Task: estimate the r2SCAN+rVV10 with HSE06 band edges result for B on Se's site in BaB2Se4 [Cccm] (site 8l at 0.25 0.89 0) (remark: further charges may be stable).
Answer: no-phonon line energy for hole trapping by the defect in charge state 0 1.66 eV, E_rel (h⁺ capture at q = 0) 0.66 eV, mean phonon energy ħω for hole capture at q = 0 36 meV, classical barrier for nonradiative hole capture in charge state 0 0.37 eV, luminescence band maximum for radiative capture of a hole by the defect with charge 0 0.99 eV and PL band width W(300 K) for hole capture by the 0 state 0.47 eV

Task: estimate the r2SCAN meta-GGA result for Co2HfThH6 [R-3m, No. 166].
Answer: real part ε1 of the complex permittivity for 633 nm light 10 and imaginary part of the dielectric function at 633 nm 9.2

Task: estimate the r2SCAN with spin–orbit coupling result for electrons in the conduction band of Na2PdSe2O8 [P-1, No. 2] (remark: The electrons are so heavy that they may hop rather than move in bands, which the calculation assumes).
Answer: Seebeck coefficient at 900 K and a carrier concentration of 1e+18 cm⁻³ -806 uV/K, Seebeck coefficient at 900 K and a carrier concentration of 1e+19 cm⁻³ -607 uV/K, Seebeck coefficient at 900 K and a carrier concentration of 1e+20 cm⁻³ -408 uV/K and Seebeck coefficient at 900 K and a carrier concentration of 1e+21 cm⁻³ -205 uV/K

Q: What does HSE06 hybrid DFT give for Mn2VO7P [Cm, No. 8]?
A: The high-frequency dielectric constant ε∞ is 3.95, the refraction index is 1.99, the refractive index anisotropy (Δn) is 0.083, the below-bandgap Fresnel reflectance is 0.109 and the αel is 15.7 Å³ per formula unit.